Computed values

a-Ti0.6Sc0.4O1.8/4H-SiC interface by r²SCAN with hybrid band edges (remark: a learned potential made the glass) → valence band offset (4H-SiC relative to Ti0.6Sc0.4O1.8) 2.041 eV
largely disordered CdNi/a-ZrO2 gate stack, with 4.5 interfacial O atoms per nm² by r²SCAN with HSE06 band edges (remark: a learned potential made the glass; doubtful) → Φ_Bp 3.10 eV
crystalline Mo3ZrC4/a-ZrO2 gate stack by r²SCAN with HSE06 band edges (remark: a learned potential made the glass; doubtful) → Φ_Bp 3.865 eV
vanadium/a-ZrO2 gate stack by r²SCAN with HSE06 band edges (remark: a learned potential made the glass; doubtful) → Φ_Bp 4.03 eV
V2GaC(0001)/Ba2BiSbO6(10-11) contact by r²SCAN+rVV10 with HSE06 band edges (remark: this method failed a lab check: a barrier's change between two metals on one substrate) → Φ_Bp 1.88 eV
tetragonal yttrium disilicide (001)/bismuth diselenide (100) contact by r²SCAN+rVV10 with HSE06 band edges (remark: this method failed a lab check: a barrier's change between two metals on one substrate) → Φ_Bp 0.426 eV
LuTa/a-HfO2 gate stack by r²SCAN with HSE06 band edges (remark: a learned potential made the glass; doubtful) → Φ_Bp 4.515 eV
ruthenium/a-HfO2 gate stack by r²SCAN with HSE06 band edges (remark: a learned potential made the glass; doubtful) → Φ_Bp 3.40 eV
gadolinium on a Ga2AsP(001) substrate by r²SCAN with HSE06 band edges (remark: this method failed a lab check: a barrier's change between two contacts on one III–V crystal; this method failed a lab check: a barrier's change between two nitrides or other such compounds on Si or Ge; 4f levels left out) → Φ_Bp 1.20 eV
a-Ca0.6Al0.4O1.2/4H-SiC interface by r²SCAN with hybrid band edges (remark: a learned potential made the glass) → valence band offset (4H-SiC relative to Ca0.6Al0.4O1.2) 2.696 eV
a-Ba0.8Be0.2O/4H-SiC interface by r²SCAN with hybrid band edges (remark: a learned potential made the glass) → valence band offset (4H-SiC relative to Ba0.8Be0.2O) 1.27 eV